DFT results

Cs2BaTlSb2 (space group Pmc21) / r²SCAN+rVV10 / thallium 6p occupation number per atom: 1.9 / antimony 5s occupation number per atom: 1.7 / occupied Sb 5s band center relative to the Fermi level: -8.64 eV / antimony 5p occupation number per atom: 4.3 / occupied Sb 5p band center relative to the Fermi level: -1.70 eV
Ag$_{2}$SbAsS$_{4}$ (space group #74) / r²SCAN / silver 4d occupation number per atom: 9.8 / occupied Ag 4d band center relative to the Fermi level: -4.14 eV / antimony 5s occupation number per atom: 1.9 / occupied Sb 5s band center relative to the Fermi level: -8.79 eV / antimony 5p occupation number per atom: 2.3 / arsenic 4s occupation number per atom: 2.0
Bi$_{2}$Ag$_{2}$CaSr (space group #156) / r²SCAN+rVV10 / silver 4d occupation number per atom: 9.9 / silver 4d band centre (filled states only, valence band top at zero): -5.44 eV / bismuth 6s occupation number per atom: 1.8 / bismuth 6s band centre (filled states only, valence band top at zero): -11.49 eV / bismuth 6p occupation number per atom: 4.6 / bismuth 6p band centre (filled states only, valence band top at zero): -2.75 eV
Au$_{4}$Na$_{4}$Rb$_{3}$ (space group #71) / r²SCAN / rubidium 4p occupation number per atom: 6.0 / occupied Rb 4p band center relative to the Fermi level: -12.66 eV / gold 5d occupation number per atom: 9.9 / occupied Au 5d band center relative to the Fermi level: -4.03 eV
KTl$_{3}$C$_{4}$O$_{12}$ (space group #155) / r²SCAN / carbon 2p occupation number per atom: 1.4 / occupied C 2p band center relative to the Fermi level: -7.31 eV / oxygen 2p occupation number per atom: 4.7 / occupied O 2p band center relative to the Fermi level: -4.70 eV
IrLa$_{2}$Si$_{3}$ (space group #191) / r²SCAN / silicon 3p occupation number per atom: 2.9 / occupied Si 3p band center relative to the Fermi level: -3.24 eV
KSbF$_{5}$ (space group #8) / r²SCAN / fluorine 2p occupation number per atom: 5.6 / fluorine 2p band centre (filled states only, valence band top at zero): -3.51 eV
SnMn$_{3}$Ta$_{2}$ (space group #194) / r²SCAN / tantalum 5d occupation number per atom: 4.1 / occupied Ta 5d band center relative to the Fermi level: -2.05 eV / manganese 3d occupation number per atom: 5.7 / occupied Mn 3d band center relative to the Fermi level: -2.85 eV / tin 5s occupation number per atom: 1.3 / occupied Sn 5s band center relative to the Fermi level: -8.90 eV
K2TlVO4 (space group Pmmn) / r²SCAN / potassium 3p occupation number per atom: 6.0 / potassium 3p band centre (filled states only, valence band top at zero): -11.96 eV / thallium 6s occupation number per atom: 1.7 / thallium 6s band centre (filled states only, valence band top at zero): -3.01 eV / thallium 6p occupation number per atom: 0.7 / thallium 6p band centre (filled states only, valence band top at zero): -2.10 eV
NpIn$_{2}$ScO$_{8}$ (space group #65) / r²SCAN / scandium 3d occupation number per atom: 1.1 / scandium 3d band centre (filled states only, valence band top at zero): -2.48 eV / indium 5s occupation number per atom: 0.5 / indium 5s band centre (filled states only, valence band top at zero): -4.83 eV / indium 5p occupation number per atom: 0.7 / indium 5p band centre (filled states only, valence band top at zero): -3.22 eV
Sn$_{3}$AuNa$_{2}$ (space group #194) / r²SCAN / gold 5d occupation number per atom: 9.7 / occupied Au 5d band center relative to the Fermi level: -4.81 eV / tin 5s occupation number per atom: 1.5 / occupied Sn 5s band center relative to the Fermi level: -7.70 eV / tin 5p occupation number per atom: 2.9 / occupied Sn 5p band center relative to the Fermi level: -3.01 eV
IrNi$_{2}$Co (space group #25) / r²SCAN / cobalt 3d occupation number per atom: 7.7 / occupied Co 3d band center relative to the Fermi level: -3.09 eV / nickel 3d occupation number per atom: 8.8 / occupied Ni 3d band center relative to the Fermi level: -2.45 eV / iridium 5d occupation number per atom: 8.0 / occupied Ir 5d band center relative to the Fermi level: -3.84 eV
Tl4OTe (space group P21/m) / r²SCAN+rVV10 / thallium 6s occupation number per atom: 1.7 / occupied Tl 6s band center relative to the Fermi level: -5.01 eV / thallium 6p occupation number per atom: 1.1 / occupied Tl 6p band center relative to the Fermi level: -3.42 eV / oxygen 2p occupation number per atom: 4.9 / occupied O 2p band center relative to the Fermi level: -3.07 eV
Hf4CrZn3 (space group P4/mmm) / r²SCAN / hafnium 5d occupation number per atom: 3.4 / occupied Hf 5d band center relative to the Fermi level: -2.00 eV / chromium 3d occupation number per atom: 5.1 / occupied Cr 3d band center relative to the Fermi level: -1.79 eV / zinc 3d occupation number per atom: 9.9 / occupied Zn 3d band center relative to the Fermi level: -7.41 eV
YCoGe2 (space group Cmcm) / r²SCAN / yttrium 4d occupation number per atom: 2.1 / occupied Y 4d band center relative to the Fermi level: -2.78 eV / cobalt 3d occupation number per atom: 8.0 / occupied Co 3d band center relative to the Fermi level: -1.62 eV / germanium 4s occupation number per atom: 1.4 / occupied Ge 4s band center relative to the Fermi level: -9.17 eV
AlAuHf$_{2}$ (space group #123) / r²SCAN / hafnium 5d occupation number per atom: 3.2 / occupied Hf 5d band center relative to the Fermi level: -2.21 eV / gold 5d occupation number per atom: 9.5 / occupied Au 5d band center relative to the Fermi level: -5.35 eV / aluminum 3p occupation number per atom: 2.3 / occupied Al 3p band center relative to the Fermi level: -3.07 eV
SnRhLa$_{3}$ (space group #38) / r²SCAN / tin 5s occupation number per atom: 1.4 / occupied Sn 5s band center relative to the Fermi level: -6.99 eV / tin 5p occupation number per atom: 3.0 / occupied Sn 5p band center relative to the Fermi level: -1.62 eV
PbTlRbF$_{6}$ (space group #149) / r²SCAN / rubidium 4p occupation number per atom: 6.0 / rubidium 4p band centre (filled states only, valence band top at zero): -7.78 eV / thallium 6s occupation number per atom: 0.7 / thallium 6s band centre (filled states only, valence band top at zero): -5.25 eV / thallium 6p occupation number per atom: 0.5 / thallium 6p band centre (filled states only, valence band top at zero): -3.31 eV
NiPdNbTe3 (space group P21/m) / r²SCAN+rVV10 / tellurium 5s occupation number per atom: 1.8 / occupied Te 5s band center relative to the Fermi level: -11.57 eV / tellurium 5p occupation number per atom: 4.2 / occupied Te 5p band center relative to the Fermi level: -3.33 eV
GaInAu$_{2}$La (space group #129) / r²SCAN / indium 5s occupation number per atom: 1.3 / occupied In 5s band center relative to the Fermi level: -5.86 eV / indium 5p occupation number per atom: 2.3 / occupied In 5p band center relative to the Fermi level: -2.72 eV / gallium 4s occupation number per atom: 1.2 / occupied Ga 4s band center relative to the Fermi level: -6.52 eV
In$_{3}$TiZr$_{4}$ (space group #139) / r²SCAN / indium 5p occupation number per atom: 2.4 / occupied In 5p band center relative to the Fermi level: -2.51 eV
CaSr$_{5}$Te$_{6}$ (space group #12) / r²SCAN+rVV10 / tellurium 5s occupation number per atom: 1.8 / tellurium 5s band centre (filled states only, valence band top at zero): -9.78 eV / tellurium 5p occupation number per atom: 5.4 / tellurium 5p band centre (filled states only, valence band top at zero): -1.35 eV
GaV$_{6}$Ge (space group #200) / r²SCAN / vanadium 3d occupation number per atom: 4.0 / occupied V 3d band center relative to the Fermi level: -1.53 eV / gallium 4s occupation number per atom: 1.2 / occupied Ga 4s band center relative to the Fermi level: -7.36 eV / gallium 4p occupation number per atom: 2.8 / occupied Ga 4p band center relative to the Fermi level: -2.83 eV
Ru$_{2}$LaBaGe$_{2}$ (space group #99) / r²SCAN / ruthenium 4d occupation number per atom: 7.5 / occupied Ru 4d band center relative to the Fermi level: -2.30 eV / germanium 4s occupation number per atom: 1.4 / occupied Ge 4s band center relative to the Fermi level: -8.93 eV / germanium 4p occupation number per atom: 2.9 / occupied Ge 4p band center relative to the Fermi level: -2.96 eV